Simulation summary

Within r2SCAN meta-GGA, Pt3La in R-3m is found to have a mean Bader basin volume (La) of 19.7 Å³ and a mean Bader basin volume (Pt) of 19.2 Å³.
Fr2LiIrC6N6 in Fm-3m was studied in r2SCAN meta-GGA, where its bulk over shear modulus equals 3.92, its longitudinal sound speed equals 2.95 km/s, its transverse sound speed equals 1.29 km/s, its mean sound speed equals 1.45 km/s, its Debye temperature equals 161 K and its minimum lattice thermal conductivity equals 0.43 W/(m K).
Within r2SCAN+rVV10, the BiLa4Se3(100) surface in Pm-3m is found to have a surface energy of 0.65 J/m².
NiFe2Cr in I4/mmm was studied in r2SCAN meta-GGA, where its field gradient Vzz (Cr) equals -0.69 ×10²¹ V/m², its field gradient's asymmetry (Cr) equals 0.00, its quadrupole coupling size (Cr) equals 2.49 MHz, its highest NQR line (Cr) equals 1.24 MHz, its field gradient Vzz (Fe) equals 3.84 ×10²¹ V/m² and its field gradient's asymmetry (Fe) equals 0.00.
Within HSE03, BiMgAu in F-43m (pressure: 3 GPa) is found to have a lowest optical phonon at the zone centre (negative if imaginary) of 113.7 cm⁻¹.
Within DFT (PBEsol), In2GaAl2P5 in I-4m2 (remark: doubtful) is found to have an electron effective mass of 0.26 electron masses.
Y2Co14B in P42/mnm was studied in r2SCAN meta-GGA, where its mean Bader charge (Y) equals 1.68 e, its mean Bader charge (Co) equals -0.20 e and its mean Bader charge (B) equals -0.56 e.
The (2-1-12) surface of PdHfTi2S6 in P312 was studied in r2SCAN meta-GGA, where its work function equals 5.20 eV.
Zn2RhSc3 in Cmmm was studied in r2SCAN meta-GGA, where its formation energy equals -0.62 eV per atom.
Within r2SCAN+rVV10, C12H10O2S2 in P21/c is found to have an electrons per atom (filled shells, C 2p) of 2.8, a band centre from the valence band top (filled shells, C 2p) of -4.50 eV, an electrons per atom (filled shells, H 1s) of 0.7, a band centre from the valence band top (filled shells, H 1s) of -5.53 eV, an electrons per atom (filled shells, O 2p) of 4.6 and a band centre from the valence band top (filled shells, O 2p) of -2.91 eV.
scheelite-type NaTcO4 in I41/a (at 300 K) was studied in r2SCAN meta-GGA, where its lattice thermal conductivity equals 0.89 W/(m K), its lattice thermal conductivity in 100 nm grains equals 0.85 W/(m K), its lattice thermal diffusivity equals 0.39 mm²/s and its isochoric heat capacity equals 2.30 MJ/(m³ K).
Within r2SCAN+rVV10, CaCsICl2 in P4/mmm is found to have a hole mass (in the ab plane) of 2.2 m_e and a hole mass (along c) of 1.1 m_e.
Within r2SCAN meta-GGA, Zn4Sr2GeSi3 in P-4m2 (remark: metallic, and in good metals electrons carry most of the heat) is found to have a bulk over shear modulus of 1.84, a longitudinal sound speed of 4.88 km/s, a transverse sound speed of 2.74 km/s, a mean sound speed of 3.05 km/s, a Debye temperature of 338 K and a minimum lattice thermal conductivity of 0.80 W/(m K).
Within r2SCAN meta-GGA, AuPdNb3 in I4mm is found to have a reflectance (450 nm) of 56 %, a reflectance (550 nm) of 58 %, a reflectance (633 nm) of 57 % and a reflectance (650 nm) of 58 %.
SnInRh3S2 in R-3m was studied in r2SCAN meta-GGA, where its field gradient Vzz (Sn) equals 35.0 ×10²¹ V/m², its field gradient's asymmetry (Sn) equals 0.00, its field gradient Vzz (S) equals -2.83 ×10²¹ V/m², its field gradient's asymmetry (S) equals 0.00, its quadrupole coupling size (S) equals 4.75 MHz and its highest NQR line (S) equals 2.38 MHz.
filled skutterudite Ru4CeAs12 was studied in r2SCAN meta-GGA, where its rms displacement along one axis at 0 K (Ce) equals 0.043 Å, its rms displacement along one axis at 0 K (Ru) equals 0.031 Å and its rms displacement along one axis at 0 K (As) equals 0.036 Å.
Within r2SCAN+rVV10, La5CaSe6 in C2/m is found to have a reflectance (450 nm) of 11 %, a reflectance (550 nm) of 22 %, a reflectance (633 nm) of 21 % and a reflectance (650 nm) of 26 %.
Within DFT (PBEsol), TaBi2NaO6 in R3 (R3 ordering, 50% unlike pairs) is found to have an energy relative to the R3 order with 100% unlike pairs of 23.15 meV/atom.
Within r2SCAN+U+rVV10, CrLi6I8 in I4/mmm is found to have a sizes of spin moments (with spin-orbit coupling, Cr) of 3.77 μB and a net spin moment (with spin-orbit coupling) of 4.00 μB per formula unit.
K2SnI4 in Cmmm was studied in r2SCAN+rVV10 shifted to the HSE06 gap, where its refractive index at long wavelengths equals 2.01, its electronic permittivity equals 4.03, its refractive index at 589 nm equals 2.13, its birefringence at long wavelengths equals 0.065, its birefringence at 589 nm equals 0.088 and its Abbe number equals 11.
PMCA SnZnCu2S4 was studied in mBEEF, where its theoretical band gap equals 0.20 eV.
Within r2SCAN meta-GGA, SnRu2Y5 in I4/mcm is found to have a net spin moment (with spin-orbit coupling) of 0.65 μB per formula unit.
Sc6SiSe5 in C2/m was studied in r2SCAN meta-GGA, where its plasma energy equals 3.7 eV, its root mean square Fermi speed equals 0.46 ×10⁶ m/s, its states of both spins at Fermi level equals 0.51 per eV per atom, its electron phonon coupling lambda equals 0.30, its transport electron phonon coupling equals 0.35 and its phonon energy below which half of the transport coupling lies equals 21 meV.
Ag2VO6As in P-1 was studied in r2SCAN meta-GGA, where its elastic constant (C45) equals -6.7 GPa, its elastic constant (C46) equals 5.0 GPa and its elastic constant (C56) equals -5.9 GPa.